With Stillinger-Weber (force field), we obtain for Cd2Hg2S2SeTe (space group Amm2) a volume of the unit cell of 443.4 Å³, a number of formula units Z of 2 and a volume per atom of 27.71 Å³.
With TM, we obtain for Sc4ZrRh (space group P4/mmm) a volume of the unit cell of 130.0 Å³, a number of atoms in the cell of 6 and a volume per atom of 21.67 Å³.
Calculations on Na2SbBr5 (space group C2) with r²SCAN+rVV10 yield a volume of the unit cell (Z = 2) of 499.0 Å³.
Calculations on thallium bismuth sulfide (space group R-3m) with r2SCAN yield a volume of the unit cell (hexagonal axes, 12 atoms) of 327.6 Å³.
Calculations on SiC3O8 (space group C2) with r2SCAN yield a volume of the unit cell of 206.3 Å³, a number of atoms in the cell of 24 and a volume per atom of 8.596 Å³.
With HSE06, we obtain for CsRbTlInTe2 (space group Pm) a volume of the unit cell of 537.3 Å³, a number of atoms in the cell of 12 and a volume per atom of 44.77 Å³.
Calculations on Mg5Se3 (space group P3) with r²SCAN+rVV10 yield a volume of the unit cell (Z = 10) of 1703 Å³ and a volume per atom of 21.29 Å³.
With RPBE, we obtain for LaInSc2O6 (space group R3) a volume of the unit cell (hexagonal axes) of 450.1 Å³ and a number of atoms in the cell of 30.
Calculations on AgBi3Se6 (space group P-1) with HSE03 yield a volume of the unit cell (Z = 1) of 281.0 Å³ and a volume per atom of 28.10 Å³.
Calculations on MnVO4 (space group P21/c) with MACE-MPA-0 (machine-learned potential) yield a volume of the unit cell of 128.4 Å³ and a number of formula units Z of 2.
Calculations on BaLaFe2O5 (space group P4/mmm) with r2SCAN yield a volume of the unit cell of 120.7 Å³ and a number of atoms in the cell of 9.
Calculations on ZnIn2GeN4 (space group I-42m) with MACE-MPA-0+D3(BJ) (machine-learned potential) yield a volume of the unit cell (Z = 2) of 215.0 Å³.
Calculations on C14H11EuN2O11 (space group P-1) with r²SCAN+rVV10 yield a volume of the unit cell (Z = 2) of 759.7 Å³.
Calculations on Pt2CuZn (space group Fm-3m) with LDA yield a volume of the unit cell of 211.9 Å³, a number of formula units Z of 4 and a volume per atom of 13.25 Å³.
Calculations on WOF3 (space group P212121) with r²SCAN+U yield a volume of the unit cell of 261.6 Å³ and a number of formula units Z of 4.
With r2SCAN, we obtain for Sr2Ca3F10 (space group R-3m) a volume of the unit cell (hexagonal axes) of 675.9 Å³, a number of formula units Z of 3 and a volume per atom of 15.02 Å³.
Calculations on Co4NiCu (space group P3m1) with r2SCAN yield a volume of the unit cell (6 atoms) of 64.86 Å³.
Calculations on cubic diamond (carbon) with PET-OMAD-S (machine-learned potential) yield a volume of the unit cell of 44.91 Å³ and a number of atoms in the cell of 8.
With MACE-MPA-0+D3(BJ) (machine-learned potential), we obtain for hexagonal Li3Sb (space group P63/mmc) a volume of the unit cell of 145.5 Å³ and a number of formula units Z of 2.
With MACE-MPA-0 (machine-learned potential), we obtain for NbV5W4 (space group P4/mmm) a volume of the unit cell of 149.3 Å³, a number of formula units Z of 1 and a volume per atom of 14.93 Å³.
With HSE06, we obtain for Nb2ZnGa5 (space group Cmmm) a volume of the unit cell (Z = 2) of 250.4 Å³ and a volume per atom of 15.65 Å³.
With r2SCAN, we obtain for Ti2N (space group Pmmn) a volume of the unit cell (6 atoms) of 74.84 Å³ and a volume per atom of 12.47 Å³.
With MEAM (force field), we obtain for hcp calcium a volume of the unit cell (2 atoms) of 87.01 Å³.
With BEEF-vdW, we obtain for Pt3S2Se4 (space group Cm) (remark: doubtful: it relaxed to a cell whose proportions differ from the given one's by over 8%) a volume of the unit cell (Z = 2) of 422.0 Å³.
Calculations on TlYCdS3 (space group Cmcm) with r2SCAN yield a volume of the unit cell (Z = 4) of 625.4 Å³.
Calculations on MgGa2GeN4 (space group Pmm2) with HSE06 yield a volume of the unit cell (8 atoms) of 92.71 Å³.
Calculations on Ni2Pd4Ge3 (space group Amm2) with r2SCAN yield a volume of the unit cell (Z = 2) of 253.4 Å³.
With PBEsol, we obtain for ordered Si0.5Ge2.5P4 (space group Pm) a volume of the unit cell (14 atoms) of 311.0 Å³ and a volume per atom of 22.21 Å³.
Calculations on HfFeNi4 (space group F-43m) with r2SCAN yield a volume of the unit cell of 297.4 Å³, a number of atoms in the cell of 24 and a volume per atom of 12.39 Å³.
With r²SCAN+rVV10, we obtain for ordered Sn0.75Ge0.25Te (space group R3m) a volume of the unit cell (hexagonal axes) of 748.3 Å³, a number of atoms in the cell of 24 and a volume per atom of 31.18 Å³.
Calculations on Nb4AuAlC2 (space group P-6m2) with PET-OMat-S (machine-learned potential) yield a volume of the unit cell of 120.6 Å³ and a number of atoms in the cell of 8.
Calculations on CuInNiSn2 (space group P3m1) with SG4 yield a volume of the unit cell of 94.44 Å³ and a number of formula units Z of 1.